compound, symmetry, method, result
Ba3InS4Cl, "I4/mcm, tetragonal", r2SCAN+rVV10, isochoric heat capacity (50 K) 91.8 J/(mol K); isochoric heat capacity (100 K) 157.5 J/(mol K); isochoric heat capacity (200 K) 199.8 J/(mol K); isochoric heat capacity (298 K) 212.4 J/(mol K); isochoric heat capacity (600 K) 221.4 J/(mol K); isochoric heat capacity (1000 K) 223.2 J/(mol K)
CaLaAu2, "P2_1/m, monoclinic", DFT-r2SCAN, energy above hull 0.0 meV/atom; cohesive energy 4.10 eV/atom; states at Fermi level 0.71 per eV per atom; unenhanced Sommerfeld coefficient 6.72 mJ/(mol K²); density 9.00 g/cm³; formation energy with spin-orbit coupling -0.900 eV/atom
Gd2Co3Ge5, "C2/c, monoclinic", DFT-r2SCAN, energy above hull 0.0 meV/atom; cohesive energy 4.68 eV/atom; states at Fermi level 0.32 per eV per atom; unenhanced Sommerfeld coefficient 7.5 mJ/(mol K²); density 8.72 g/cm³
ordered FeSi0.5Ge0.5, "P2_1, monoclinic", PBEsol+DMFT, electronic heat capacity coefficient γ 8.112 mJ/(mol K²)